First-principles data

## AuRhS2 (C2/c), at 600 K
DFT-r2SCAN results
κph: 5.5 W/(m·K)
κL (isotopically pure): 5.5 W/(m·K)
lattice thermal conductivity at a crystallite size of 100 nm: 3.9 W/(m·K)
lattice component of thermal diffusivity: 2.5 mm²/s
CV/V: 2.17 MJ/(m³ K)
specific-heat-weighted anharmonic phonon linewidth in percent of frequency: 4.0

## Na₃Mg(CO₃)₂Cl (No. 203), at 300 K
DFT-r2SCAN results
κph: 1.3 W/(m·K)
κL (isotopically pure): 1.3 W/(m·K)
lattice thermal conductivity at a crystallite size of 100 nm: 1.1 W/(m·K)
lattice component of thermal diffusivity: 0.58 mm²/s
CV/V: 2.20 MJ/(m³ K)